First-principles data

Y₂IrCu₃Ga₄ intermetallic (space group No. 115) was studied in r²SCAN, where its formation energy relative to the convex hull equals 30 meV per atom, its cohesive energy of the solid equals 4.40 eV/atom, its D(EF) equals 0.46 per eV per atom, its bare linear specific-heat coefficient γb equals 10.9 mJ/(mol K²), its density equals 8.23 g/cm3 and its DFT+SOC formation energy equals -0.559 eV/atom.

TlCu₂InS₄ (thallium copper indium sulfide) (space group No. 82) was studied in r²SCAN, where its formation energy relative to the convex hull equals 19 meV per atom, its cohesive energy of the solid equals 3.49 eV/atom, its D(EF) equals 0.008 per eV per atom, its bare linear specific-heat coefficient γb equals 0.144 mJ/(mol K²), its density equals 5.49 g/cm3 and its DFT+SOC formation energy equals -0.474 eV/atom.